Formula & Space group & System & measured & Theory & Remark & Result \\
\hline
Li$_{5}$PaO$_{5}$ & No. 12 & - & - & r2SCAN & - & electron mass (along c) 1.9 m_e; electron mass (along b) 2.9 m_e; electron mass (normal to the bc plane) 20 m_e \\
Sc2Zr3Ru2 & C2/m & - & - & r2SCAN & metallic, and in good metals electrons carry most of the heat & bulk over shear modulus 2.98; longitudinal sound speed 4.75 km/s; transverse sound speed 2.29 km/s; mean sound speed 2.57 km/s; Debye temperature 278 K; minimum lattice thermal conductivity 0.69 W/(m K) \\
MnPdCu$_{6}$ & No. 187 & - & - & r2SCAN & - & magnetisation 0.51 T; spin polarisation at Fermi level -31 % \\
GdOsB$_{2}$ & No. 62 & - & - & r2SCAN & - & electrons per atom (filled shells, Gd 5d) 2.2; band centre from the Fermi level (filled shells, Gd 5d) -3.10 eV; electrons per atom (filled shells, Gd 4f) 7.1; band centre from the Fermi level (filled shells, Gd 4f) -4.28 eV; electrons per atom (filled shells, Os 5d) 6.8; band centre from the Fermi level (filled shells, Os 5d) -3.07 eV \\
LiNi$_{2}$O$_{4}$ & No. 74 & - & - & r2SCAN+U & - & calculated least direct gap 0.85 eV \\
SmVO$_{4}$ & No. 88 & absolute temperature 300 K & - & r2SCAN & - & lattice thermal conductivity within one 100 nm grain (a) 4.9 W/(m K); lattice thermal conductivity within one 100 nm grain (b) 4.9 W/(m K); lattice thermal conductivity within one 100 nm grain (c) 3.9 W/(m K) \\
MgTiF$_{6}$ & No. 148 & - & - & HISS & doubtful: the cell may not be fully relaxed & shear modulus (Hill average) 39.90 GPa; Young's modulus (Hill average) 91.62 GPa; elastic constant C11 89.53 GPa; elastic constant C12 -1.20 GPa; elastic constant C13 32.33 GPa; elastic constant C33 94.87 GPa \\
ZnTe & No. 62 & - & ZnTe (F-43m): band gap = 2.3 eV (300 K) & HSE06 & doubtful: the cell may not be fully relaxed & calculated band gap 2.4 eV \\
OsPS & No. 14 & - & - & r2SCAN & - & elastic constant (C44) 126 GPa; elastic constant (C55) 120 GPa; elastic constant (C66) 143 GPa; elastic constant (C15) 27.9 GPa; elastic constant (C25) -14.3 GPa; elastic constant (C35) -24.5 GPa \\
Se$_{0.8}$Sb$_{0.2}$ glass & - & - & - & a learned potential & the network and its density may be an artifact of the potential & density 4.753 g/cm³; number density 32.698 atoms/nm³ \\
RuAl contact on BAs (110) & - & - & - & r2SCAN with HSE06 band edges & this method failed a lab check: a barrier's change between two contacts on one III–V crystal; this method failed a lab check: a barrier's change between two nitrides or other such compounds on Si or Ge & electron barrier 1.18 eV; hole barrier 0.58 eV \\
BaSr3Si2 & Pmc21 & electrons & - & HSE06 + spin-orbit coupling & - & highest power factor over relaxation time (with a coefficient of at least 100 microvolt per K, 300 K) 2.5 ×10¹⁰ W/(m K² s); highest power factor over relaxation time (with a coefficient of at least 100 microvolt per K, 600 K) 6.8 ×10¹⁰ W/(m K² s); highest power factor over relaxation time (with a coefficient of at least 100 microvolt per K, 900 K) 19 ×10¹⁰ W/(m K² s) \\